We ran SevenNet-l3i5 (machine-learned potential) on BaNb2O6Sr [Fm-3m, #225] and found that its unit cell volume is 561.3 Å³, its number of formula units Z is 4 and its volume per atom is 14.03 Å³. When KOTl [C2/m, #12] is calculated with DFT-r2SCAN, the unit cell volume is 281.6 Å³ and the number of formula units Z is 4. We ran revPBE on Rh2Si [Pnma, #62] and found that its unit cell volume (12 atoms) is 163.0 Å³ and its volume per atom is 13.58 Å³. When Be3B [Cmcm] is calculated with r2SCAN+rVV10, the unit cell volume (Z = 4) is 125.8 Å³. We ran DFT-PBEsol on CoNi3Al3 [Imm2] and found that its unit cell volume is 165.0 Å³ and its number of formula units Z is 2. We ran SG4 on Hg4MgTe7Zn2 [Imm2, #44] and found that its unit cell volume is 905.8 Å³ and its number of atoms in the cell is 28. When AlB7N8 [Pmm2] is calculated with GFN1-xTB (tight binding) (remark: doubtful: it relaxed to a cell whose proportions differ from the given one's by over 8%), the unit cell volume (Z = 1) is 172.3 Å³. When O3RbSb [Pn-3, #201] is calculated with r2SCAN+rVV10, the unit cell volume is 916.8 Å³ and the number of atoms in the cell is 60. When zinc-blende CdSe is calculated with PET-MAD-S 1.6 (machine-learned potential), the unit cell volume is 230.8 Å³ and the number of formula units Z is 4. We ran r2SCAN+U on Cu3Mg2NaO12Ru2 [Pn-3, #201] and found that its unit cell volume is 402.0 Å³ and its number of formula units Z is 2. When hcp Li [P63/mmc, #194] is calculated with DFT-PBE, the unit cell volume (2 atoms) is 39.50 Å³. When Cs2SiTe3 [C2/m, #12] is calculated with r2SCAN+rVV10, the unit cell volume (Z = 4) is 1045 Å³.